Measurements on Ca(BH4)2 (phase not stated) find a density of 1.069 g/cm³. When alpha-calcium borohydride in Fddd, #70 is calculated with r2SCAN meta-GGA, the E_above_hull is 0.0 meV per atom, the atomization energy per atom is 3.42 eV per atom and the crystal density is 1.11 g/cm^3. We ran r2SCAN meta-GGA on rhombohedral NbSb3(PO4)6 in R3, #146 (remark: signs depend on the cell's orientation) and found that its piezoelectric matrix element d11 (strain-charge form) is -3.5 pC/N, its piezoelectric matrix element d14 (strain-charge form) is 0.3 pC/N, its piezoelectric matrix element d15 (strain-charge form) is -9.1 pC/N, its piezoelectric matrix element d22 (strain-charge form) is 7.9 pC/N, its piezoelectric matrix element d31 (strain-charge form) is 0.8 pC/N and its piezoelectric matrix element d33 (strain-charge form) is -0.4 pC/N. When WCoP2 in P63/mmc is calculated with PBEsol + SOC, the superconducting pairing gap is 0.13 meV, the superconducting gap spread is 64 %, the London penetration length is 54 nm, the coherence length is 500 nm, the phonon-enhanced Sommerfeld coefficient is 6.5 mJ/(K² mol of formula units) and the spin-summed density of states at the Fermi energy is 0.48 per eV per atom. When monoclinic Ra2Ag5CmS6 in C2/m, #12 is calculated with r2SCAN meta-GGA, the E_above_hull is 0.0 meV per atom, the atomization energy per atom is 3.95 eV per atom, the crystal density is 7.00 g/cm^3, the net magnetic moment is 0.00 μB per formula unit and the ΔHf (incl. SOC) is -1.177 eV per atom. When positive charge carriers (holes) in rhombohedral BaSeF6 in R-3m, #166 is calculated with HSE06 + SOC, the Seebeck coefficient at 900 K and a carrier concentration of 1e+18 cm⁻³ is 798 uV/K, the Seebeck coefficient at 900 K and a carrier concentration of 1e+19 cm⁻³ is 600 uV/K, the Seebeck coefficient at 900 K and a carrier concentration of 1e+20 cm⁻³ is 402 uV/K and the Seebeck coefficient at 900 K and a carrier concentration of 1e+21 cm⁻³ is 205 uV/K. We ran HSE06 hybrid DFT on monoclinic Ta2AgCuAl2 in Pm, #6 (remark: doubtful: the average over energy may be far from the value at the Fermi level itself, and can even change the other way) and found that its D(E) averaged from about 0.4 eV below to about 0.4 eV above EF is 0.408 states/eV per atom. We ran r2SCAN+rVV10 on monoclinic C10H10Br2O2 in Cc, #9 and found that its elastic constant C44 is 2.4 GPa, its elastic constant C55 is 6.6 GPa, its elastic constant C66 is 8.5 GPa, its elastic constant C15 is -3.6 GPa, its elastic constant C25 is -1.4 GPa and its elastic constant C35 is -4.2 GPa. We ran r2SCAN+rVV10 on C14H26N2O8 in C2 and found that its average volume of carbon atoms by Bader partitioning is 7.8 Å³, its average volume of hydrogen atoms by Bader partitioning is 5.0 Å³, its average volume of oxygen atoms by Bader partitioning is 16.3 Å³ and its average volume of nitrogen atoms by Bader partitioning is 12.2 Å³. We ran r2SCAN meta-GGA on rhombohedral Ca2BN2 in R-3m, #166 and found that its mean atomic volume is 20.9 Å^3/atom. We ran r2SCAN meta-GGA on tetragonal TiPd4Zn2In in P4/mmm, #123 and found that its lightness (L*) is 79, its CIELAB a* (+ red, − green) is -3, its CIELAB yellow-blue coordinate b* is 5 and its chroma (C*ab) is 6. We ran r2SCAN + SOC on mobile electrons in rhombohedral Cu3ScS3 in R-3, #148 (remark: The undoped crystal's own electrons and holes change the coefficient by 10 μV/K or more up to 10¹⁸ per cm³ at 900 K, and the second set's often at heavier doping and lower temperature too. Those values hang on the gap, and on giving electrons and holes the same relaxation time. r2SCAN usually makes a gap too narrow. HSE06 gives these bands a gap of 1.95 eV) and found that its Seebeck coefficient at 600 K and a carrier concentration of 1e+18 cm⁻³ is -721 uV/K, its Seebeck coefficient at 600 K and a carrier concentration of 1e+19 cm⁻³ is -523 uV/K, its Seebeck coefficient at 600 K and a carrier concentration of 1e+20 cm⁻³ is -326 uV/K and its Seebeck coefficient at 600 K and a carrier concentration of 1e+21 cm⁻³ is -145 uV/K. When trigonal Fr2NaMnH6 in P-3m1, #164 is calculated with r2SCAN meta-GGA, the electron effective mass for density of states calculations is 3.0 m_e, the conduction band effective density of states Nc at 300 K is 1.3e+20 cm⁻³, the energy difference from the first conduction band to the next with the same spin is 0.18 eV, the valence-band density-of-states effective mass is 19 m_e, the Nv at 300 K is 2.1e+21 cm⁻³ and the spacing between the uppermost valence band and the next one of like spin is 1.36 eV. We ran r2SCAN+rVV10 with HSE06 band edges on V on Cd's site in Hg3CdS4 in Pmn21 (in the growth that favours it most) (remark: further charges may be stable) and found that its defect formation energy ΔHD,q (q = +3, EF = EV) is -0.84 eV, its defect formation energy ΔHD,q (q = +2, EF = EV) is -0.56 eV and its defect formation energy ΔHD,q (q = +1, EF = EV) is -0.23 eV. We ran DFT (PBEsol) on the (110) surface of MgNbZn2 in P4/mmm (6.2 Å film) and found that its WF is 3.93 eV. When the Si–Y complex (Si_Ge–Y_Ge) in alpha-quartz germania is calculated with PBE0 (remark: Si_Ge–Y_Ge can rearrange into a lower defect), the trap level Et − Ev (-/0) is 2.20 eV. We ran r2SCAN meta-GGA on cubic Cr4RuRh in F-43m, #216 and found that its spectral reflectance R(λ) at 450 nm is 67 %, its spectral reflectance R(λ) at 550 nm is 68 %, its spectral reflectance R(λ) at 633 nm is 65 % and its spectral reflectance R(λ) at 650 nm is 65 %. When orthorhombic Zr6MnRu5 in Immm, #71 is calculated with r2SCAN meta-GGA, the spectral reflectance R(λ) at 450 nm is 51 %, the spectral reflectance R(λ) at 550 nm is 54 %, the spectral reflectance R(λ) at 633 nm is 55 % and the spectral reflectance R(λ) at 650 nm is 55 %. We ran r2SCAN meta-GGA on orthorhombic Sc3Ge5 in Fdd2, #43 and found that its average interband ε₂ between 800 and 2500 nm is 42. We ran r2SCAN meta-GGA on orthorhombic Zr7In3N2 in Cmmm, #65 and found that its 4d-projected electron count per Zr site in the occupied bands is 2.9, its normalized first moment of the occupied Zr 4d projected density of states about EF is -2.16 eV, its 5s-projected electron count per In site in the occupied bands is 1.1, its normalized first moment of the occupied In 5s projected density of states about EF is -6.40 eV, its 5p-projected electron count per In site in the occupied bands is 2.4 and its normalized first moment of the occupied In 5p projected density of states about EF is -2.53 eV. We ran r2SCAN+rVV10 on triclinic C22H18Cl2N2Pd in P-1, #2 and found that its average N Bader charge is -1.26 e, its average H Bader charge is 0.07 e, its average Pd Bader charge is 0.75 e, its average C Bader charge is 0.07 e and its average Cl Bader charge is -0.57 e. When neutral H at an interstitial site in cubic CaCu7O12 in Im-3, #204 (supercell size: 40 atoms) is calculated with MS-B86bl, the D(E) averaged from about 0.4 eV below to about 0.4 eV above EF is 0.367 states/eV per atom. When the (0001) facet of hexagonal holmium digallide (HoGa2) in P6/mmm, #191 is calculated with r2SCAN meta-GGA, the surface formation energy is 1.64 J m⁻². When monoclinic GaAl3As3Sb in Cm, #8 ((100)-plane biaxial strain: -1%) is calculated with DFT (PBEsol) (remark: without LO-TO splitting), the ω_max(Γ) is 359 cm⁻¹. We ran PET-MAD-S 1.6 (machine-learned potential) on trigonal Ta2VSi2C5 in P3m1, #156 and found that its polycrystalline shear modulus in the Voigt-Reuss-Hill approximation is 106.1 GPa, its Young's modulus (Voigt–Reuss–Hill average) is 273.6 GPa, its elastic stiffness constant C11 is 376.1 GPa, its elastic stiffness constant C12 is 114.9 GPa, its elastic stiffness constant C13 is 138.2 GPa and its elastic stiffness constant C33 is 421.1 GPa. We ran HSE06 hybrid DFT on Co3FePdNi3 in P4mm (remark: doubtful: it includes the strain energy of another functional's geometry) and found that its formation energy is -0.10 eV per atom. We ran r2SCAN+SOC on orthorhombic IrPt3 in Pmmm, #47 and found that its calculated band gap is 0.00 eV. When ZnInAlSe4 in I-4 (at 300 K) is calculated with r2SCAN+rVV10, the median phonon MFP for thermal transport is 93 nm, the median group speed of heat-conducting phonon modes is 2.1 km s⁻¹ and the τ_median of heat-conducting phonons is 41 ps. We ran r2SCAN meta-GGA on monoclinic Na2In(CO3)(PO4) in P21/m, #11 and found that its electron effective mass for density of states calculations is 0.64 m_e, its conduction band effective density of states Nc at 300 K is 1.3e+19 cm⁻³, its E_CB2 − E_CB1 is 1.24 eV, its hole mass is 27 m_e, its valence-band density-of-states effective mass is 23 m_e and its Nv at 300 K is 2.8e+21 cm⁻³. We ran r2SCAN meta-GGA on tetragonal RuZn3 in I4/mmm, #139 and found that its imaginary part of the dielectric constant due to interband transitions at 3 eV is 15 and its imaginary part of the dielectric constant due to interband transitions at 5 eV is 8.9. When monoclinic Sn(BF4)F in Cc, #9 is calculated with r2SCAN+rVV10 and r2SCAN, the elastic constant C46 is 0.2 GPa. When monoclinic RbSnPS4 in P21/m, #11 is calculated with r2SCAN+rVV10 shifted to the HSE06 gap, the n∞ is 2.43, the electronic part of the relative permittivity (εel) is 5.91, the refractive index at 589 nm is 2.64, the static electronic birefringence is 0.127, the birefringence (λ = 589 nm) is 0.240 and the energy at which direct absorption first reaches 1 per micrometre is 2.51 eV. We ran r2SCAN meta-GGA on tetragonal Cs4GaI5 in I4, #79 and found that its mean atomic volume is 54.9 Å^3/atom.